Computed values

titanium oxydifluoride (TiOF₂) (space group #20) / r²SCAN+rVV10 / splitting of the top two valence bands: 0.00 eV
C₁₄H₂₀O₅ (space group #4) / r²SCAN+rVV10 / splitting of the top two valence bands: 0.00 eV
RaC₂O₄·H₂O (space group #12) / r²SCAN / splitting of the top two valence bands: 0.00 eV
K₂Pt(SH)₆ (space group #147) / r²SCAN+rVV10 / splitting of the top two valence bands: 0.02 eV
BaLa₂S₄ (space group #122) / r²SCAN+rVV10 / splitting of the top two valence bands: 0.00 eV
HfSnO₃ (space group #148) / r²SCAN+rVV10 / splitting of the top two valence bands: 2.13 eV
RbTmZnTe₃ (space group #63) / r²SCAN+rVV10 / splitting of the top two valence bands: 0.11 eV
C12H6F4 (space group P-1) / r²SCAN+rVV10 / splitting of the top two valence bands: 0.48 eV
Rb₂MgGeTe₄ (space group #121) / r²SCAN+rVV10 / splitting of the top two valence bands: 0.00 eV
BaNd₂In₂O₇ (space group #136) / r²SCAN / splitting of the top two valence bands: 0.00 eV
Cs₂KAlBi₂ (space group #72) / r²SCAN+rVV10 / splitting of the top two valence bands: 0.08 eV
RbTl2TaBr8 (space group P2/m) / r²SCAN+rVV10 / splitting of the top two valence bands: 0.42 eV
Li₂Pb₃Cl₈ (space group #12) / r²SCAN+rVV10 / splitting of the top two valence bands: 0.09 eV
LuAgP₂S₆ (space group #163) / r²SCAN+rVV10 / splitting of the top two valence bands: 0.00 eV
TlGeBrF₂ (space group #11) / r²SCAN+rVV10 / splitting of the top two valence bands: 0.31 eV
Rb₂PbS₂ (space group #14) / r²SCAN+rVV10 / splitting of the top two valence bands: 0.26 eV
ZnAl₂Te₂Se₂ (space group #5) / r²SCAN+rVV10 / splitting of the top two valence bands: 0.30 eV
RbLiGa₂Br₈ (space group #148) / r²SCAN+rVV10 / splitting of the top two valence bands: 0.00 eV
LiGeNbO₅ (space group #62) / r²SCAN / splitting of the top two valence bands: 0.00 eV
calcium tin oxide (CaSnO₃) (space group #148) / r²SCAN / splitting of the top two valence bands: 0.00 eV
Fr₂TlNbO₄ (space group #82) / r²SCAN / splitting of the top two valence bands: 0.75 eV
C₁₄H₁₀O₅ (space group #15) / r²SCAN+rVV10 / splitting of the top two valence bands: 0.00 eV
Sr₃SbN (space group #194) / r²SCAN+rVV10 / splitting of the top two valence bands: 0.40 eV
C₉H₁₂O₃S (space group #4) / r²SCAN+rVV10 / splitting of the top two valence bands: 0.00 eV